ThOTe [P4/nmm], calculated at 300 K by r2SCAN+rVV10 => median free path of the heat carriers 16 nm, median group velocity v<sub>g</sub> of the heat carriers 2.1 km/s, median lifetime of the phonons responsible for heat conduction 10 ps